DFT results

Crystal & Symmetry & System & Functional & Remark & Result \\
\hline
BaGaSn3 & I4mm & - & DFT-r2SCAN & - & DOS at EF with SOC 0.37 per eV per atom \\
cubic uranium dodecaboride & Fm3̄m, #225 & (110)-oriented surface & DFT-r2SCAN & - & surface energy 3.33 J/m2 \\
Pb2O3 & R-3c & - & r2SCAN shifted to the HSE06 gap & - & theoretical absorption onset relative to the band gap 0.64 eV; direct-transition absorption onset at α = 10 × 10⁴ cm⁻¹ 2.07 eV; direct contribution to the absorption coefficient at 589 nm 14 per μm; ideal solar conversion efficiency of a 0.5 micron thick PV cell without phonon-assisted absorption 14.1 % \\
tetragonal Ti₄WCo₅ & P4/mmm, #123 & - & DFT-r2SCAN & - & principal EFG component Vzz at the W site 3.02 ×10²¹ V/m²; quadrupole asymmetry parameter for tungsten 0.00 \\
orthorhombic Er₄Mn₃Rh₁₃B₄ & Amm2, #38 & - & DFT-r2SCAN & - & E_form -0.63 eV/atom \\
rhombohedral CrTi₅MoN₇ & R3m, #160 & - & DFT-PBEsol & - & E_form -1.49 eV/atom \\
Ca2Pt4ZnGe3 & P-4m2 & - & DFT-r2SCAN & - & optical reflectivity R at 450 nm 48 %; optical reflectivity R at 550 nm 55 %; optical reflectivity R at 633 nm 64 %; optical reflectivity R at 650 nm 65 % \\
orthorhombic LiTlUSe₃ & Cmcm, #63 & - & r2SCAN+rVV10 shifted to the HSE06 gap & - & theoretical absorption onset relative to the band gap 0.14 eV; direct contribution to the absorption coefficient at 589 nm 0.00 per μm; ideal solar conversion efficiency of a 0.5 micron thick PV cell without phonon-assisted absorption 15.0 % \\
tetragonal Cr₂PaSbO₈ & I4̄m2, #119 & - & r2SCAN+U & - & mh* (ab plane) 1.5 m₀; mh* (∥ c) 1.2 m₀ \\
L10 FePt & P4/mmm & dilute Ti solute & DFT-r2SCAN & it replaces Fe; with a chemical potential of -0.43 eV for the replaced atom & dissolution energy from the elemental solute -2.22 eV \\
rhombohedral Ti₄WC₅ & R3̄m, #166 & - & linear response in r2SCAN & - & electron-phonon coupling parameter λel-ph 0.60 \\
ScWMoO6 & P-31c & at 300 K & r2SCAN+U & - & κ_lat (a axis) 12 W/mK; κL,b 12 W/mK; κph ∥ c 11 W/mK \\
α-aluminium oxide & R3̄c, #167 & defect pair of the Al vacancy and a F substitutional on O (V(Al)–F(O)) & DFT-r2SCAN & - & acceptor ionization energy (0/-) 0.85 eV; E(-/2-) - E_VBM 1.16 eV \\
monoclinic Ti₆NbMn₂ & C2/m, #12 & - & DFT-r2SCAN & - & average interband dielectric loss factor ε″ over the 800–2500 nm band 41 \\
triclinic VP₂S₆ & P1, #1 & temperature: 600 K & r2SCAN+rVV10 & - & median heat-carrier speed in the least thermally conductive direction 1.9 km s⁻¹; κ-weighted median phonon lifetime for transport along the least conductive direction 15 ps \\
monoclinic Zr₅N₂ & C2/c, #15 & (331)-oriented surface & DFT-PBEsol & - & WF 3.18 eV \\